Simulation summary

- Li2NpSe3 in Cmmm: r2SCAN principal component of the electric field gradient at the lithium site 0.047 ×10²¹ V/m², η$_Q$(Li) 0.22, magnitude of C$_Q$(Li) 0.045 MHz, highest Li NQR frequency 0.023 MHz
- Im-3m Ta(110) on Pnma BaSi2O5(100): r2SCAN+rVV10 with HSE06 band edges (remark: this method failed a lab check: a barrier's change between two metals on one substrate) Φ$_{Bn}$ 1.14 eV, Φ$_{Bp}$ 5.54 eV
- Ge$_2$IrSr in Cmcm: r2SCAN number of 5d electrons per iridium atom in filled states 8.2, DOS-weighted average of E − E$_F$ over occupied Ir 5d states -2.85 eV, number of 4s electrons per germanium atom in filled states 1.5, DOS-weighted average of E − E$_F$ over occupied Ge 4s states -8.86 eV, number of 4p electrons per germanium atom in filled states 3.0, DOS-weighted average of E − E$_F$ over occupied Ge 4p states -3.17 eV
- C$_3$Er$_2$Mo$_2$ in C2/m: r2SCAN elastic modulus c$_{44}$ 79.1 GPa, elastic modulus c$_{55}$ 79.7 GPa, elastic modulus c$_{66}$ 90.6 GPa, elastic modulus c$_{15}$ -34.1 GPa, elastic modulus c$_{25}$ 2.6 GPa, elastic modulus c$_{35}$ 1.2 GPa
- gupeiite (triiron silicide): MN15-L theoretical E$_{gap}$ 0.0 eV; vs experiment: band gap = 0 eV (metallic, no gap)
- GaNbPt in F$\bar{4}$3m: PET-OMAD-S (machine-learned potential) (remark: without LO-TO splitting) maximum zone-center phonon frequency (no LO-TO splitting) 212 cm⁻¹
- R-diniobium pentoxide: HSE06+BSE ground-state direct-exciton binding energy 0.998 eV, 589 nm refractive index with excitonic contributions included 2.248; vs experiment: Nb2O5 (B, C2/c): refractive index = 2.64 (at 632.8 nm)
- Ga$_3$InN$_4$ in R3m, shear strain of +0.75% between the [1$\bar{1}$00] and [11$\bar{2}$0] directions: HSE06 lowest optical phonon frequency at Γ (imaginary shown as negative) 78.80 cm⁻¹
- CdSe$_5$Zn$_4$ in R3m, p-type carriers: r2SCAN+SOC thermopower at 900 K for a doping level of 1e+18 cm⁻³ 604 μV/K, thermopower at 900 K for a doping level of 1e+19 cm⁻³ 408 μV/K, thermopower at 900 K for a doping level of 1e+20 cm⁻³ 226 μV/K, thermopower at 900 K for a doping level of 1e+21 cm⁻³ 101 μV/K
- CdCl$_6$FeLi$_2$ in P1: r2SCAN+U shifted to the HSE06 gap n(0) 1.83, ε$_{inf}$ 3.34, refractive index at a wavelength of 589 nm 1.86, birefringence Δn at long wavelengths 0.011, Δn at 589 nm 0.013, Abbe coefficient 34
- Zn7Mo6O24 in P-1: r2SCAN+U elastic modulus c$_{45}$ 3.2 GPa, elastic modulus c$_{46}$ -2.1 GPa, elastic modulus c$_{56}$ 0.7 GPa
- Mg$_5$S$_3$Se$_3$Zn in R3: r2SCAN CBM effective mass 0.25 m_0
- NaNi(SO$_4$)F·2H$_2$O in P2$_1$/m: r2SCAN+U rms displacement of H along the a axis at 298 K 0.187 Å, b-axis RMS displacement of H at 298 K 0.172 Å, r.m.s. amplitude of thermal vibration of H along the c-axis at T = 298 K 0.163 Å, rms displacement of S along the a axis at 298 K 0.089 Å, b-axis RMS displacement of S at 298 K 0.093 Å, r.m.s. amplitude of thermal vibration of S along the c-axis at T = 298 K 0.081 Å
- Ag$_3$Ga$_3$Se$_8$Si in P$\bar{4}$: r2SCAN r2SCAN-BTE phonon thermal conductivity at 300 K, maximised over all directions 0.87 W m⁻¹ K⁻¹
- Ni$_3$Sb$_2$Se$_2$ in C2/m: r2SCAN elastic modulus c$_{11}$ 145 GPa, elastic modulus c$_{12}$ 75.7 GPa, elastic modulus c$_{13}$ 51.0 GPa, elastic modulus c$_{22}$ 166 GPa, elastic modulus c$_{23}$ 65.3 GPa, elastic modulus c$_{33}$ 158 GPa
- B$_3$InN$_4$ in Amm2: MS1 (remark: doubtful) CBM effective mass 0.35 m_0
- Pb3O2I2 in Pnma: r2SCAN+SOC r2SCAN-calculated gap including spin-orbit effects 2.13 eV
- Y7ScO12 in C2/c: r2SCAN mean net atomic charge of Y from Bader analysis 2.21 e, mean net atomic charge of Sc from Bader analysis 2.12 e, mean net atomic charge of O from Bader analysis -1.46 e
- amorphous Si38Ge23Se39: r2SCAN with HSE06's shift (remark: a learned potential made the glass) refractive index (1550 nm) 3.055
- P$_4$Rh$_4$Y$_3$ in Immm: r2SCAN rigidity modulus 78.1 GPa, Young's modulus 202 GPa, ν 0.29, volumetric mass density 7.37 g/cc, bulk modulus −V(∂P/∂V) 160 GPa, A^U 0.18
- SrPdSn2 in R-3m: r2SCAN interband part of Im ε(ω) at a photon energy of 0.5 eV 11, interband part of Im ε(ω) at a photon energy of 0.75 eV 8.6, interband part of Im ε(ω) at a photon energy of 1 eV 8.5, interband part of Im ε(ω) at a photon energy of 1.25 eV 17, interband part of Im ε(ω) at a photon energy of 1.5 eV 18, interband part of Im ε(ω) at a photon energy of 2 eV 14
- Al$_4$BP$_4$Sb in R3m, at 3 GPa: SevenNet-l3i5 (machine-learned potential) V/N 20 Å3/atom
- Cu$_3$Mn$_4$O$_{12}$Sr in Im$\bar{3}$: r2SCAN+DMFT at 600 K, paramagnetic maximum root-mean-square z component of the instantaneous local moment in DMFT 3.09 μB, largest PM-state long-lived site magnetic moment along one axis calculated with DMFT 2.90 μB, paramagnetic DFT+DMFT gap 1.77 eV
- CHf$_2$S in R3m: SevenNet-l3i5 (machine-learned potential) Debye temperature Θ$_D$ from the average sound velocity 374.0 K